DFT results

At the r2SCAN meta-GGA level, NiCu₃ [Pm-3m, no. 221] shows a highest mode slope of 3.5 cm-1/GPa, a highest mode Gruneisen parameter of 2.30, a least Gruneisen parameter of modes from 50 cm-1 of 1.84 and a bulk modulus of 179 GPa.

At the r2SCAN meta-GGA level, ZrTi₃N [Pm-3m, no. 221] shows a highest mode slope of 7.4 cm-1/GPa, a highest mode Gruneisen parameter of 2.20, a least Gruneisen parameter of modes from 50 cm-1 of 0.8 and a bulk modulus of 152 GPa.